Sb2Se2Te [R-3m, #166]
functional: PBE+D3
unit cell volume (hexagonal axes): 434.1 Å³
number of atoms in the cell: 15

NiPtCo6 [P4/nmm, #129]
functional: PBEsol
cell volume V (Z = 2): 176.8 Å³

Ti2CGe MAX phase
functional: PET-MAD-S 1.6 (machine-learned potential)
unit cell volume (8 atoms): 106.4 Å³

2H-Si
functional: r2SCAN
cell volume: 80.48 Å³
number of atoms in the cell: 4